Computed values

- calcium magnesium fluoride CaMgF4 (C2/c, monoclinic): DFT (PBEsol) cell volume (Z = 4) 293.5 Å³
- intermetallic In2Ga2Sn (P4/mbm, tetragonal): DFT (r2SCAN) volume of the unit cell (Z = 2) 237.0 Å³
- ruthenium cobalt silicide RuCo3Si8 (C2/m, monoclinic): DFT (PBEsol) unit cell volume 313.0 Å³, number of formula units Z 2
- ruthenium aluminum germanide Ru4Al5Ge (Cmmm, orthorhombic): DFT (PBEsol) volume of the conventional unit cell 270.2 Å³, number of atoms in the cell 20